Simulation summary

InS₂Tl (space group I4̄2d) by r²SCANh => unit cell volume 456.3 Å³, number of atoms in the cell 16
TiNb2Ge (space group Cmcm) by r2SCAN => volume of the unit cell 276.5 Å³, number of formula units Z 4
AcBrMgSn (space group R3̄m) by r²SCAN+rVV10 => unit cell volume (hexagonal axes) 781.7 Å³, number of formula units Z 6
CsCl-type AlRu by PET-OMat-S (machine-learned potential) => cell volume (Z = 1) 27.14 Å³, volume per atom 13.57 Å³